DFT results

InLuC3N6 in R3
functional: r²SCAN
unit cell volume (hexagonal axes, 33 atoms): 482.0 Å³

cesium silver titanium sulfide Cs2Ag2TiS4 in P42/mcm
functional: rev-vdW-DF2
unit cell volume (18 atoms): 491.0 Å³

L12 Fe3Pt in Pm-3m
functional: r²SCAN
unit cell volume (Z = 1): 52.56 Å³

SnGe in F-43m
functional: PBEsol
unit cell volume: 228.6 Å³
number of formula units Z: 4

2H-molybdenum ditelluride in P63/mmc
functional: r²SCAN+rVV10
unit cell volume (Z = 2): 154.7 Å³

trichromium silicide (Cr3Si) in Fm-3m
functional: optB86b-vdW
unit cell volume: 182.3 Å³
number of formula units Z: 4

BaCu2Ga intermetallic in R-3m
functional: PBEsol
unit cell volume (hexagonal axes, 12 atoms): 261.4 Å³
volume per atom: 21.78 Å³

In2B3P4As in R3m
functional: HSE06
unit cell volume (hexagonal axes, 30 atoms): 493.8 Å³